Calculated properties

We ran r²SCAN+D3(BJ) on Mo3Ru5 (No. 187) and found that its conventional cell volume (8 atoms) is 112.9 Å³.

We ran r²SCAN+rVV10 on LiSr2Be2N3 (No. 15) and found that its conventional cell volume (32 atoms) is 429.8 Å³.

When Bi2CoMnO6 (P21/c) is calculated with r2SCAN meta-GGA, the conventional cell volume is 233.0 Å³ and the number of formula units Z is 2.

When DyPd2Si2 (No. 139) is calculated with r2SCAN meta-GGA, the conventional cell volume (10 atoms) is 168.8 Å³ and the volume per atom is 16.88 Å³.

We ran r2SCAN meta-GGA on Ca3Zn3Cd (No. 44) and found that its conventional cell volume is 354.6 Å³ and its number of formula units Z is 2.

When La2OS2 (No. 14) is calculated with MACE-MPA-0 (machine-learned potential), the conventional cell volume is 454.0 Å³ and the number of atoms in the cell is 20.

When Nb4Ag3Al6Si3 (No. 25) is calculated with DFT (PBEsol), the conventional cell volume is 252.6 Å³ and the number of formula units Z is 1.

We ran r2SCAN meta-GGA on LiSrCuSiS4 (No. 1) and found that its conventional cell volume is 334.4 Å³, its number of formula units Z is 2 and its volume per atom is 20.90 Å³.